Within r²SCAN+U, Gd2Mo2O7 (I41/a) is found to have a combined compliance S11 + S12 (0 K) of 2.97 1/TPa, a s13(0 K) of -1.25 1/TPa and a s33(0 K) of 4.30 1/TPa. Within r²SCAN+rVV10, orthorhombic antiperovskite Ba3SiO is found to have a s11(0 K) of 19.3 1/TPa, a s22(0 K) of 16.9 1/TPa, a s33(0 K) of 18.4 1/TPa, a s12(0 K) of -3.74 1/TPa, a s13(0 K) of -6.43 1/TPa and a s23(0 K) of -5.19 1/TPa. Within r²SCAN, LaSi3N5 (P212121) is found to have a s11(0 K) of 3.60 1/TPa, a s22(0 K) of 3.68 1/TPa, a s33(0 K) of 5.90 1/TPa, a s12(0 K) of -0.70 1/TPa, a s13(0 K) of -1.44 1/TPa and a s23(0 K) of -1.54 1/TPa. epsilon-trinickel nitride was studied in r²SCAN, where its combined compliance S11 + S12 (0 K) equals 3.61 1/TPa, its s13(0 K) equals -2.06 1/TPa and its s33(0 K) equals 5.73 1/TPa.